We ran DFT-PBEsol on Ge₃Sn [P6̄m2] and found that its cell volume is 205.0 Å³, its number of formula units Z is 2 and its volume per atom is 25.63 Å³.

We ran SevenNet-0 (machine-learned potential) on Ge₃SeTe₂ [I4/mmm] and found that its cell volume (12 atoms) is 310.3 Å³.

We ran DFT-HSE06 on Cu₃O₄Zn [P4̄3m] and found that its cell volume (8 atoms) is 91.85 Å³.

We ran PET-OMat-S (machine-learned potential) on MnO₄V [Pmn2₁] and found that its cell volume (12 atoms) is 132.1 Å³.

We ran PBE+D3(BJ) on W3TiS6Se2 [Imm2] and found that its cell volume is 435.6 Å³ and its number of atoms in the cell is 24.

When Be2SnSiSb4 [I-4] is calculated with PBEsol0, the cell volume is 407.3 Å³, the number of atoms in the cell is 16 and the volume per atom is 25.45 Å³.

We ran DFT-PBEsol on ordered Si₀.₂₅Ge₀.₇₅O₂ [P1] and found that its cell volume is 191.1 Å³ and its number of atoms in the cell is 12.

When KNaNbO₆Ta [Pmmm] is calculated with DFT (LDA), the cell volume is 121.9 Å³ and the number of formula units Z is 1.

When CsC8 [P6/mmm] is calculated with MACE-MPA-0 (machine-learned potential), the cell volume is 125.6 Å³, the number of atoms in the cell is 9 and the volume per atom is 13.96 Å³.

When La3Li3Bi3Sb [Cc] is calculated with MACE-MPA-0 (machine-learned potential), the cell volume (40 atoms) is 1068 Å³.

When In2PAs [P-4m2] is calculated with DFT-r2SCAN, the cell volume is 108.3 Å³ and the number of formula units Z is 1.

When F₈MnSrZn₂ [I4̄] is calculated with r2SCAN+U, the cell volume is 309.1 Å³ and the number of atoms in the cell is 24.

We ran r2SCAN+rVV10 on CdAlGeAs3 [C2] and found that its cell volume (144 atoms) is 3472 Å³.

When PSc₂ [Pnma] is calculated with DFT-r2SCAN, the cell volume (Z = 4) is 223.8 Å³ and the volume per atom is 18.65 Å³.

When NaSe [Cmce] is calculated with DFT-r2SCAN (remark: doubtful: it relaxed to a cell whose proportions differ from the given one's by over 8%), the cell volume is 395.3 Å³ and the number of atoms in the cell is 16.

We ran SevenNet-0 (machine-learned potential) on VAs (vanadium arsenide) [I4₁md] and found that its cell volume (8 atoms) is 123.0 Å³ and its volume per atom is 15.38 Å³.